Computed values

Li₂CaOs₂O₇ [I4/mmm] | r2SCAN linear response, Monte Carlo | linear-response Néel temperature T_N: 529 K
BaMn2N2 [I4/mmm], transition: Néel | r2SCAN linear response, Monte Carlo | linear-response Néel temperature T_N: 1070 K
NaFeO₂ [Pna2₁], transition: Néel | r2SCAN linear response, Monte Carlo | linear-response Néel temperature T_N: 921 K; vs experiment: Néel temperature = 723 K (β, orthorhombic)
K2NiBr3Cl [Immm] | r2SCAN linear response, Monte Carlo | linear-response Néel temperature T_N: 230 K
KFeF₄ [Cmcm] | r2SCAN linear response, Monte Carlo | linear-response Néel temperature T_N: 193 K; vs experiment: Néel temperature = 137 K
LiNi₃FeO₅ [Cm], transition: Néel | PBE+U linear response, Monte Carlo | linear-response Néel temperature T_N: 255 K